DFT results

- monoclinic Cd2Sn2Sb3As (C2): r²SCAN+rVV10 heat capacity at 50 K and constant volume 91.2 J/(mol K), heat capacity at 100 K and constant volume 151.2 J/(mol K), heat capacity at 200 K and constant volume 184.8 J/(mol K), heat capacity at 298 K and constant volume 192.8 J/(mol K), heat capacity at 600 K and constant volume 197.6 J/(mol K), heat capacity at 1000 K and constant volume 199.2 J/(mol K)
- monoclinic Ba4Pt2Au5 (P2/m): r2SCAN E_hull 68 meV per atom, E_coh per atom 4.10 eV/atom, DOS at the Fermi level 0.25 per eV per atom, bare electronic specific heat coefficient γ 6.6 mJ/(mol K²), volumetric mass density 10.09 g/cm3, E_form (SOC) -0.744 eV/atom
- trigonal HfNbCGe (P-3m1): PBEsol+DMFT electronic specific heat coefficient Cel/T 3.460 mJ/(mol K²)
- rhombohedral K3BiPu3S8 (R-3m): r²SCAN+rVV10 E_hull 8 meV per atom, E_coh per atom 4.40 eV/atom, DOS at the Fermi level 0.59 per eV per atom, bare electronic specific heat coefficient γ 20.7 mJ/(mol K²), volumetric mass density 5.19 g/cm3, E_form (SOC) -1.641 eV/atom
- monoclinic CeTbEr2N4 (P2/m): r2SCAN E_hull 21 meV per atom, DOS at the Fermi level 0.39 per eV per atom, bare electronic specific heat coefficient γ 7.36 mJ/(mol K²), volumetric mass density 9.69 g/cm3, net magnetic moment excluding the Tb and Er 4f moments 0.00 μB per formula unit
- Mg2Fe2Ge2N (C2/m): PBEsol+DMFT electronic specific heat coefficient Cel/T 11.291 mJ/(mol K²)
- tetragonal Sc3ZrAl2 (P4/mmm): r2SCAN E_hull 64 meV per atom, E_coh per atom 4.48 eV/atom, DOS at the Fermi level 0.66 per eV per atom, bare electronic specific heat coefficient γ 9.24 mJ/(mol K²), volumetric mass density 3.72 g/cm3
- Nb3W4Mo4, (100) surface slab, thickness t ≈ 14 Å (ordered-cell indices), Ta substitution at the outermost W sites: PBEsol+DMFT electronic specific heat coefficient Cel/T 23.02 mJ/(mol K²)
- monoclinic Mg3Ga4Al2 (C2/m): r2SCAN E_hull 56 meV per atom, E_coh per atom 2.70 eV/atom, DOS at the Fermi level 0.27 per eV per atom, bare electronic specific heat coefficient γ 5.76 mJ/(mol K²), volumetric mass density 3.87 g/cm3
- tetragonal NbFe2Pt9 (P4/mmm): r2SCAN E_hull 0.0 meV per atom, E_coh per atom 6.02 eV/atom, DOS at the Fermi level 0.52 per eV per atom, bare electronic specific heat coefficient γ 14.5 mJ/(mol K²), volumetric mass density 18.07 g/cm3, E_form (SOC) -0.426 eV/atom
- TiAl2 (Cmmm), +1.5% biaxial strain in the (100) plane: PBEsol+DMFT electronic specific heat coefficient Cel/T 3.003 mJ/(mol K²)
- trigonal V2O (P-3m1), at the lattice parameters of Ti2O: PBEsol+DMFT electronic specific heat coefficient Cel/T 24.744 mJ/(mol K²)